r²SCAN run on tetragonal MgY₃Sn₂ (P4/mmm, tetragonal) finished: electronic density of states near the Fermi level (within about 0.2 eV) = 0.671 states/eV per atom